DFT results

monoclinic Na3In2GaO6 (space group #12) by r2SCAN shifted to the HSE06 gap → refractive index at long wavelengths 1.84, electronic permittivity 3.37, refractive index at 589 nm 1.87, birefringence at long wavelengths 0.080, birefringence at 589 nm 0.086, Abbe number 33
Se (space group C2/m) by r2SCAN+rVV10 shifted to the HSE06 gap → refractive index at long wavelengths 4.90, electronic permittivity 24.0, refractive index at 589 nm 3.81, birefringence at long wavelengths 2.703, birefringence at 589 nm 0.836, onset of direct absorption at 1 per μm 1.16 eV [lab value: Se (amorphous): electronic permittivity 5.95 (square of refractive index); Se (amorphous, vitreous): refractive index 2.4969 (at 1152 nm); Se (trigonal, P3121): size of the birefringence 1.04]
monoclinic RbUF5 (space group #14) by r2SCAN+U shifted to the HSE06 gap → refractive index at long wavelengths 1.55, electronic permittivity 2.41, refractive index at 589 nm 1.57, birefringence at long wavelengths 0.038, birefringence at 589 nm 0.038, Abbe number 63 [lab value: RbUF5 (phase not stated): refractive index 1.527 (greatest principal value)]
trigonal CdZnSeS (space group #156) by r2SCAN shifted to the HSE06 gap → refractive index at long wavelengths 2.37, electronic permittivity 5.61, refractive index at 589 nm 2.56, birefringence at long wavelengths 0.025, birefringence at 589 nm 0.012, onset of direct absorption at 1 per μm 2.28 eV
Ce2NiF10·8H2O (space group P21/c) by r2SCAN+U+rVV10 shifted to the HSE06 gap → refractive index at long wavelengths 1.64, electronic permittivity 2.70, refractive index at 589 nm 1.71, birefringence at long wavelengths 0.043, birefringence at 589 nm 0.087, onset of direct absorption at 1 per μm 2.34 eV
tetragonal InGaAs2 (space group #122) by r2SCAN+rVV10 shifted to the HSE06 gap → refractive index at long wavelengths 3.36, electronic permittivity 11.3, refractive index at 589 nm 3.83, birefringence at long wavelengths 0.017, birefringence at 589 nm 0.021, onset of direct absorption at 1 per μm 0.93 eV
trirutile Cr2WO6 by r2SCAN+U shifted to the HSE06 gap → refractive index at long wavelengths 2.39, electronic permittivity 5.70, refractive index at 589 nm 2.51, birefringence at long wavelengths 0.114, birefringence at 589 nm 0.121, Abbe number 15
rhombohedral Cs2RbMo3F12 (space group #166) by r2SCAN+U shifted to the HSE06 gap → refractive index at long wavelengths 1.55, electronic permittivity 2.42, refractive index at 589 nm 1.57, birefringence at long wavelengths 0.039, birefringence at 589 nm 0.041, Abbe number 50
tetragonal HfZr2Ni4Bi4 (space group #121) by r2SCAN shifted to the HSE06 gap → refractive index at long wavelengths 4.39, electronic permittivity 19.3, refractive index at 589 nm 5.46, birefringence at long wavelengths 0.042, birefringence at 589 nm 0.500, onset of direct absorption at 1 per μm 1.27 eV
Cd2Sb2O7 (space group Fd-3m) by r2SCAN shifted to the HSE06 gap → refractive index at long wavelengths 1.98, electronic permittivity 3.91, refractive index at 589 nm 2.03, onset of direct absorption at 1 per μm 3.22 eV, calculated onset above band gap 0.96 eV, onset of direct absorption at 10 per μm 4.72 eV
tetragonal CsGaF4 (space group #123) by r2SCAN shifted to the HSE06 gap → refractive index at long wavelengths 1.49, electronic permittivity 2.23, refractive index at 589 nm 1.50, birefringence at long wavelengths 0.001, birefringence at 589 nm 0.001, Abbe number 93
KEuMnO3 (space group Cmcm) by r2SCAN+U shifted to the HSE06 gap → refractive index at long wavelengths 2.09, electronic permittivity 4.38, birefringence at long wavelengths 0.641, birefringence at 589 nm 1.643, onset of direct absorption at 1 per μm 1.74 eV, calculated onset above band gap 0.02 eV
trigonal Mg2Ga2S5 (space group #164) by r2SCAN+rVV10 shifted to the HSE06 gap → refractive index at long wavelengths 2.30, electronic permittivity 5.30, refractive index at 589 nm 2.40, birefringence at long wavelengths 0.086, birefringence at 589 nm 0.105, onset of direct absorption at 1 per μm 3.10 eV
Na4PbF6 (space group Cmcm) by r2SCAN shifted to the HSE06 gap → refractive index at long wavelengths 1.53, electronic permittivity 2.34, refractive index at 589 nm 1.55, birefringence at long wavelengths 0.028, birefringence at 589 nm 0.029, Abbe number 43
tetragonal CuIrTaO6 (space group #102) by r2SCAN shifted to the HSE06 gap → refractive index at long wavelengths 3.52, electronic permittivity 12.4, refractive index at 589 nm 2.81, birefringence at long wavelengths 0.535, birefringence at 589 nm 1.018, onset of direct absorption at 1 per μm 1.53 eV
PbRhTeO6 (space group P-31c) by r2SCAN shifted to the HSE06 gap → refractive index at long wavelengths 2.55, electronic permittivity 6.52, refractive index at 589 nm 2.37, birefringence at long wavelengths 0.290, birefringence at 589 nm 0.776, onset of direct absorption at 1 per μm 1.34 eV
RbBi(SCN)4 (space group P21212) by r2SCAN shifted to the HSE06 gap + SOC → refractive index at long wavelengths 2.12, electronic permittivity 4.51, refractive index at 589 nm 2.29, birefringence at long wavelengths 0.357, birefringence at 589 nm 0.466, Abbe number 7.0
CuCmS2 (space group P21/c) by r2SCAN shifted to the HSE06 gap → refractive index at long wavelengths 2.88, electronic permittivity 8.29, refractive index at 589 nm 3.25, birefringence at long wavelengths 0.092, birefringence at 589 nm 0.194, onset of direct absorption at 1 per μm 2.24 eV
CuAs2F8 (space group C2/m) by r2SCAN+rVV10 shifted to the HSE06 gap → refractive index at long wavelengths 1.54, electronic permittivity 2.38, refractive index at 589 nm 1.56, birefringence at long wavelengths 0.136, birefringence at 589 nm 0.151, Abbe number 39
monoclinic Li4CoPdO6 (space group #5) by r2SCAN+U shifted to the HSE06 gap → refractive index at long wavelengths 2.46, electronic permittivity 6.03, refractive index at 589 nm 2.65, birefringence at long wavelengths 0.209, birefringence at 589 nm 0.265, Abbe number 8.3
monoclinic Ra2LaPaO6 (space group #12) by r2SCAN shifted to the HSE06 gap → refractive index at long wavelengths 1.95, electronic permittivity 3.82, refractive index at 589 nm 1.99, birefringence at long wavelengths 0.016, birefringence at 589 nm 0.017, Abbe number 44
Rb3Sc3HfSe8 (space group R-3m) by r2SCAN+rVV10 shifted to the HSE06 gap → refractive index at long wavelengths 2.44, electronic permittivity 5.98, refractive index at 589 nm 2.72, birefringence at long wavelengths 0.225, birefringence at 589 nm 0.399, onset of direct absorption at 1 per μm 2.75 eV
trigonal MgSnTeO6 (space group #150) by r2SCAN shifted to the HSE06 gap → refractive index at long wavelengths 1.86, electronic permittivity 3.48, refractive index at 589 nm 1.89, birefringence at long wavelengths 0.050, birefringence at 589 nm 0.051, Abbe number 42
Na2SrMgBi2 (space group Pmc21) by r2SCAN+rVV10 shifted to the HSE06 gap → refractive index at long wavelengths 3.34, electronic permittivity 11.2, refractive index at 589 nm 4.15, birefringence at long wavelengths 0.111, birefringence at 589 nm 0.201, onset of direct absorption at 1 per μm 0.70 eV
triclinic C10H8ClN3O2 (space group #2) by r2SCAN+rVV10 shifted to the HSE06 gap → refractive index at long wavelengths 1.91, electronic permittivity 3.63, refractive index at 589 nm 2.14, birefringence at long wavelengths 0.784, birefringence at 589 nm 1.264, onset of direct absorption at 1 per μm 2.66 eV
monoclinic Li4HfIrO6 (space group #5) by r2SCAN shifted to the HSE06 gap → refractive index at long wavelengths 2.15, electronic permittivity 4.64, refractive index at 589 nm 2.17, birefringence at long wavelengths 0.186, birefringence at 589 nm 0.228, onset of direct absorption at 1 per μm 1.62 eV
La2MgTcO6 (space group C2/m) by r2SCAN shifted to the HSE06 gap → refractive index at long wavelengths 2.15, electronic permittivity 4.62, refractive index at 589 nm 2.21, birefringence at long wavelengths 0.050, birefringence at 589 nm 0.055, Abbe number 26
monoclinic RbK3Cu2As2 (space group #6) by r2SCAN+rVV10 shifted to the HSE06 gap → refractive index at long wavelengths 2.47, electronic permittivity 6.09, refractive index at 589 nm 2.94, birefringence at long wavelengths 0.375, birefringence at 589 nm 0.776, onset of direct absorption at 1 per μm 2.20 eV
LiBiSnTe3 (space group P3m1) by r2SCAN+rVV10 shifted to the HSE06 gap → refractive index at long wavelengths 4.60, electronic permittivity 21.2, refractive index at 589 nm 7.23, birefringence at long wavelengths 0.209, birefringence at 589 nm 0.108, onset of direct absorption at 1 per μm 1.05 eV
tetragonal Na5AuCl4 (space group #139) by r2SCAN shifted to the HSE06 gap + SOC → refractive index at long wavelengths 1.86, electronic permittivity 3.47, refractive index at 589 nm 1.98, birefringence at long wavelengths 0.100, birefringence at 589 nm 0.188, onset of direct absorption at 1 per μm 3.05 eV
rhombohedral MgFeO3 (space group #148) by r2SCAN+U shifted to the HSE06 gap → refractive index at long wavelengths 2.64, electronic permittivity 6.99, refractive index at 589 nm 3.55, birefringence at long wavelengths 0.254, birefringence at 589 nm 0.681, onset of direct absorption at 1 per μm 1.77 eV
trigonal CsSb(AsO4)2 (space group #147) by r2SCAN shifted to the HSE06 gap → refractive index at long wavelengths 1.69, electronic permittivity 2.86, refractive index at 589 nm 1.71, birefringence at long wavelengths 0.046, birefringence at 589 nm 0.051, Abbe number 41